Simulation summary

Task: estimate the r2SCAN meta-GGA result for the complex formed by an Al substitutional on Ge and an Y substitutional on Ge in alpha-quartz GeO2 (remark: Al_Ge–Y_Ge can rearrange into a lower defect; the host may rearrange around Al_Ge–Y_Ge(+2)).
Answer: (2+/0) transition level above the valence band -0.45 eV

Task: estimate the r2SCAN with HSE06 band edges result for the H interstitial in CaIn2F8 (No. 12).
Answer: (+/0) donor level above the valence band 5.40 eV and (+/0) donor level below the conduction band 1.50 eV

Task: estimate the r2SCAN with HSE06 band edges result for a Hg-on-S antisite in HgBeS2 (No. 33) (Wyckoff position 4a (0.11, 0.16, 0.6)).
Answer: (0/-) acceptor level above the valence band 2.49 eV, (0/-) acceptor level below the conduction band 0.08 eV, (-/2-) double acceptor level above the valence band 2.55 eV and (-/2-) double acceptor level below the conduction band 0.03 eV

Task: estimate the r2SCAN+rVV10 with HSE06 band edges result for S vacancy in BaGeSiS4 (P21/m) (site 4f at 0.29 0.5 0.59) (remark: further charges may be stable).
Answer: (2+/0) transition level above the valence band 1.26 eV, (2+/0) transition level below the conduction band 2.14 eV, (0/-) acceptor level above the valence band 2.83 eV, (0/-) acceptor level below the conduction band 0.57 eV, (-/2-) double acceptor level above the valence band 3.20 eV and (-/2-) double acceptor level below the conduction band 0.20 eV

Task: estimate the DD-RSH-CAM result for O vacancy in Sb4O4(SO4)(OH)2 (Pca21) (site 4a at 0.12 0.49 0.59) (remark: further charges may be stable).
Answer: (2+/0) transition level above the valence band 3.00 eV, (2+/0) transition level below the conduction band 2.87 eV, (0/2-) transition level above the valence band 3.72 eV and (0/2-) transition level below the conduction band 2.15 eV

Task: estimate the DD-RSH-CAM result for S vacancy in β-GeS2 (P21/c) (site 4e at 0.33 0.03 0.8).
Answer: (2+/0) transition level above the valence band 1.10 eV, (2+/0) transition level below the conduction band 3.29 eV, (0/-) acceptor level above the valence band 3.56 eV, (0/-) acceptor level below the conduction band 0.82 eV, (-/2-) double acceptor level above the valence band 3.65 eV and (-/2-) double acceptor level below the conduction band 0.74 eV

Q: What does HSE06 hybrid DFT give for a Ge monovacancy in LiCa7Ge3H3 (No. 62) (multiplicity 4, Wyckoff letter c, fractional position 0.39, 0.25, 0.42) (remark: further charges may be stable)?
A: The (3+/2+) triple donor level above the valence band is 0.04 eV, the (3+/2+) triple donor level below the conduction band is 1.20 eV, the (2+/+) double donor level above the valence band is 1.19 eV, the (2+/+) double donor level below the conduction band is 0.05 eV, the (+/0) donor level above the valence band is 1.23 eV and the (+/0) donor level below the conduction band is 0.01 eV.

Q: What does HSE06 hybrid DFT give for the complex formed by a Mg substitutional on Zr and a Sr substitutional on Zr in monoclinic ZrO2 (remark: the host may rearrange around Mg_Zr–Sr_Zr(0); the host may rearrange around Mg_Zr–Sr_Zr(-2))?
A: The (0/2-) transition level above the valence band is 1.13 eV and the (0/2-) transition level below the conduction band is 4.08 eV.